ZrTi2Ga4 in I4/mmm by r²SCAN -> Drude plasma energy 3.9 eV, RMS Fermi speed 0.40 ×10⁶ m/s, spin-summed Fermi-level DOS 0.60 per eV per atom, electron–phonon coupling constant λ 0.44, transport electron-phonon coupling constant 0.48, phonon energy at which the cumulative transport electron-phonon coupling reaches half its total 13 meV
YSc2Mg in P4mm by r²SCAN -> magnetic moment 0.1 μB/atom
CdNa2PuS4 in P2/m by r²SCAN -> electron mass parallel to the a-axis 4.7 m_e, electron effective mass along the b axis 10 m_e
LaBiV2O8 in I-4m2 by r²SCAN (remark: signs depend on the cell's orientation) -> electronic part of the linear electro-optic coefficient r13 0.03 pm/V, electronic part of the linear electro-optic coefficient r51 0.02 pm/V